{"compound": "CrTa4NbGe6", "space_group": "P2/m", "method": "PBEsol", "cell volume [Å³]": 206.9, "number of formula units Z": 1}
{"compound": "BiGeMo", "space_group": "Pm", "method": "r²SCAN+rVV10", "volume of the unit cell (Z = 25) [Å³]": 1684}
{"compound": "CRu₂", "space_group": "Pnnm", "method": "r²SCAN+SOC", "volume of the unit cell (6 atoms) [Å³]": 67.97, "volume per atom [Å³]": 11.33}
{"compound": "Cl₃Sn", "space_group": "C2/m", "method": "rVV10", "unit-cell volume [Å³]": 534.1, "number of formula units Z": 4}
{"compound": "CsO", "space_group": "Immm", "method": "PBEsol", "unit cell volume [Å³]": 203.1, "number of atoms in the cell": 8}
{"compound": "Al₈CaCu₄", "space_group": "I4/mmm", "method": "r²SCAN+rVV10", "unit cell volume (Z = 2) [Å³]": 390.0}
{"compound": "MgCd3Zn2Te6", "space_group": "P3m1", "method": "BLYP", "volume of the unit cell (Z = 1) [Å³]": 432.4}
{"compound": "Ag₂BaBi₂", "space_group": "I4/mmm", "method": "r2SCAN", "volume of the unit cell (30 atoms) [Å³]": 890.7}